r2SCAN+U predicts that Mn3VO8 in Cmc21 has an electrons per atom (filled shells, Mn 3d) of 4.8, a band centre from the valence band top (filled shells, Mn 3d) of -4.84 eV, an electrons per atom (filled shells, V 3d) of 2.9, a band centre from the valence band top (filled shells, V 3d) of -3.54 eV, an electrons per atom (filled shells, O 2p) of 4.9 and a band centre from the valence band top (filled shells, O 2p) of -3.90 eV.
r2SCAN+U predicts that tetragonal FeAcBaO$_4$ in No. 107 has an electrons per atom (filled shells, Ac 5f) of 0.4, a band centre from the valence band top (filled shells, Ac 5f) of -2.20 eV, an electrons per atom (filled shells, O 2p) of 5.1 and a band centre from the valence band top (filled shells, O 2p) of -1.92 eV.
r2SCAN+rVV10 predicts that trigonal NbNaKBr$_6$ in No. 163 has an electrons per atom (filled shells, K 3p) of 6.0, a band centre from the valence band top (filled shells, K 3p) of -13.59 eV, an electrons per atom (filled shells, Nb 4d) of 3.6, an electrons per atom (filled shells, Br 4p) of 5.4 and a band centre from the valence band top (filled shells, Br 4p) of -3.10 eV.
r2SCAN+U predicts that trigonal Fe$_2$YBa$_3$O$_9$ in No. 156 has an electrons per atom (filled shells, O 2p) of 5.1 and a band centre from the valence band top (filled shells, O 2p) of -2.64 eV.
r²SCAN gives trigonal Pd$_{31}$Si$_{12}$ in No. 150 an electrons per atom (filled shells, Pd 4d) of 9.3, a band centre from the Fermi level (filled shells, Pd 4d) of -3.34 eV, an electrons per atom (filled shells, Si 3p) of 2.7 and a band centre from the Fermi level (filled shells, Si 3p) of -4.47 eV.
r²SCAN predicts that Sc4Ru3Ir in I4/mmm has an electrons per atom (filled shells, Sc 3d) of 1.8, a band centre from the Fermi level (filled shells, Sc 3d) of -1.96 eV, an electrons per atom (filled shells, Ru 4d) of 7.6, a band centre from the Fermi level (filled shells, Ru 4d) of -1.65 eV, an electrons per atom (filled shells, Ir 5d) of 8.1 and a band centre from the Fermi level (filled shells, Ir 5d) of -2.56 eV.
r2SCAN+U gives KBe2MoF8 in R-3 an electrons per atom (filled shells, K 3p) of 6.0, a band centre from the valence band top (filled shells, K 3p) of -10.92 eV, an electrons per atom (filled shells, Mo 4d) of 3.8, a band centre from the valence band top (filled shells, Mo 4d) of -2.28 eV, an electrons per atom (filled shells, F 2p) of 5.6 and a band centre from the valence band top (filled shells, F 2p) of -4.03 eV.
r²SCAN gives orthorhombic TiY$_4$Si$_2$O$_9$F$_6$ in No. 63 an electrons per atom (filled shells, O 2p) of 5.0, a band centre from the valence band top (filled shells, O 2p) of -2.28 eV, an electrons per atom (filled shells, F 2p) of 5.6 and a band centre from the valence band top (filled shells, F 2p) of -3.47 eV.
r²SCAN predicts that orthorhombic LaSrON in No. 57 has an electrons per atom (filled shells, N 2p) of 4.1 and a band centre from the valence band top (filled shells, N 2p) of -1.13 eV.
r²SCAN gives tetragonal CoZr$_4$Ge in No. 124 an electrons per atom (filled shells, Ge 4p) of 3.0 and a band centre from the Fermi level (filled shells, Ge 4p) of -2.84 eV.
r²SCAN predicts that CaLaIn2 in P4/mmm has an electrons per atom (filled shells, In 5p) of 2.3 and a band centre from the Fermi level (filled shells, In 5p) of -1.54 eV.
r²SCAN gives HoNi5Ge3 in Pnma an electrons per atom (filled shells, Ge 4p) of 3.1 and a band centre from the Fermi level (filled shells, Ge 4p) of -4.06 eV.